Simulation summary

Within r2SCAN+rVV10 and r2SCAN, Ba2CaAs2 [P21/c] is found to have a mean longitudinal polar phonon of 19 meV.

Ni5P6TeO24 [R3, No. 146] was studied in r2SCAN+U, where its shear modulus equals 54.1 GPa, its Young's modulus equals 140 GPa, its Poisson ratio equals 0.30, its density equals 3.85 g/cm³, its hydrostatic bulk modulus equals 116 GPa and its universal anisotropy index equals 0.04.

Within DFT (LDA), GeFBr [C2/m, No. 12] is found to have a mean electron effective mass of 0.55 m_e.

La2Mg4IrPt [Amm2] was studied in DFT-r2SCAN, where its interband ε2 (0.5 eV) equals 62, its interband ε2 (0.75 eV) equals 45, its interband ε2 (1 eV) equals 27, its interband ε2 (1.25 eV) equals 22, its interband ε2 (1.5 eV) equals 21 and its interband ε2 (2 eV) equals 19.

Within r2SCAN+rVV10, Fm-3m LiI(100) on Fd-3m ZnRh2O4(100) is found to have a work of separation of 1.29 J/m², a shortest distance across of 1.84 Å and an interface dipole of -0.710 eV.

MgCd3Te2Se2 [Cmm2] was studied in PBEsol+D3(BJ), where its mean electron effective mass equals 0.10 m_e.

BaAlH5 [Pna21, No. 33] (T/K = 300) was studied in DFT-r2SCAN, where its median free path (heat carriers) equals 27 nm, its median speed (heat carriers) equals 2.3 km/s and its median lifetime (heat carriers) equals 12 ps.

Within r2SCAN+U, SmErCr2O8 [F222, No. 22] is found to have a hole mass (along a) of 3.2 m_e, a hole mass (along b) of 9.3 m_e and a hole mass (along c) of 9.9 m_e.